Calculated properties

layered LiCoO2 in R-3m; MACE-MPA-0 (machine-learned potential); conventional cell volume (hexagonal axes): 102.0 Å³; number of formula units Z: 3
Nb4Si in C2/m; r2SCAN; conventional cell volume (Z = 32): 2747 Å³
BaSrAgAuO4 in P-1; OFR2; conventional cell volume: 131.5 Å³; number of formula units Z: 1; volume per atom: 16.43 Å³
CsK2AlO3 in C2/m; r2SCAN; conventional cell volume: 527.8 Å³; number of atoms in the cell: 28
LiMo2O4 in Fd-3m; PET-OMat-S (machine-learned potential); conventional cell volume: 709.8 Å³; number of atoms in the cell: 56; volume per atom: 12.67 Å³
CsRbGe2Cl6 in Pm; PET-OMat-S (machine-learned potential); conventional cell volume: 361.2 Å³; number of formula units Z: 1
RhGeS3 in C2/m; r²SCAN+rVV10; conventional cell volume (20 atoms): 400.6 Å³; volume per atom: 20.03 Å³
CH3N3O2S in P-1; SevenNet-0+D3(BJ) (machine-learned potential) (remark: doubtful: it relaxed to a cell whose proportions differ from the given one's by over 8%); conventional cell volume (Z = 2): 217.3 Å³; volume per atom: 10.86 Å³
KHI2 in C2/c; rVV10; conventional cell volume (16 atoms): 594.8 Å³
PtMg in P213; LDA; conventional cell volume: 122.9 Å³; number of atoms in the cell: 8; volume per atom: 15.37 Å³
Cs2Er2PuS6 in C2/m; r²SCAN+rVV10; conventional cell volume (Z = 2): 668.6 Å³; volume per atom: 30.39 Å³
ZrTi4Mn in P-1; HSE06; conventional cell volume (6 atoms): 100.6 Å³
Mo2Si in I4/mcm; r2SCAN; conventional cell volume (Z = 4): 173.5 Å³
TaWN2 in Pmm2; PET-OMat-S (machine-learned potential); conventional cell volume (Z = 1): 42.72 Å³
Ba3SrPo4 in Pm-3m; PET-MAD-S 1.6 (machine-learned potential); conventional cell volume: 354.4 Å³; number of atoms in the cell: 8; volume per atom: 44.30 Å³
W3S8O in Cmmm; MACE-MPA-0 (machine-learned potential); conventional cell volume: 619.4 Å³; number of atoms in the cell: 24
K4CdBi2 in R-3m; WC; conventional cell volume (hexagonal axes): 957.1 Å³; number of atoms in the cell: 21
Mg4Pd3Cu in R-3m; PET-OMat-S (machine-learned potential); conventional cell volume (hexagonal axes, Z = 3): 385.7 Å³
Cu2Zn3O4 in P-3m1; r2SCAN; conventional cell volume: 886.3 Å³; number of formula units Z: 8; volume per atom: 12.31 Å³
Th5Bi3 in P63/mcm; r²SCAN+rVV10; conventional cell volume (16 atoms): 508.2 Å³
BaMgAg2In2 in P-3m1; SG4; conventional cell volume: 154.4 Å³; number of formula units Z: 1
Ta3O4N in P-1; r2SCAN; conventional cell volume: 283.7 Å³; number of formula units Z: 3
ScPt2Ge in Cmcm; HSE03; conventional cell volume: 265.3 Å³; number of formula units Z: 4
Ca2N2H in C2/c; PET-OMat-S (machine-learned potential); conventional cell volume (Z = 4): 300.1 Å³; volume per atom: 15.01 Å³
K2(HCO3)F·H2O in P21/m; r2SCAN; conventional cell volume: 278.7 Å³; number of formula units Z: 2; volume per atom: 12.67 Å³
MgPd5Sn in P4/mmm; HSEsol; conventional cell volume: 114.9 Å³; number of formula units Z: 1
Mo2CB in R-3m; LDA; conventional cell volume (hexagonal axes): 125.7 Å³; number of atoms in the cell: 12
Ru2Ti2CN in Pm; PBEsol (remark: doubtful: it relaxed to a cell whose proportions differ from the given one's by over 8%); conventional cell volume: 68.94 Å³; number of atoms in the cell: 6; volume per atom: 11.49 Å³
W3Zn2CdIn6 in Fmmm; HSE06; conventional cell volume (48 atoms): 883.5 Å³
ZnAl2HfN4 in I-42m; HSE06; conventional cell volume: 190.0 Å³; number of formula units Z: 2
Ba3AlO5 in I4/mcm; vdW-DF3-opt2; conventional cell volume (36 atoms): 609.1 Å³; volume per atom: 16.92 Å³
TlPb2NpBr8 in P2/m; r²SCAN+rVV10; conventional cell volume (12 atoms): 442.8 Å³; volume per atom: 36.90 Å³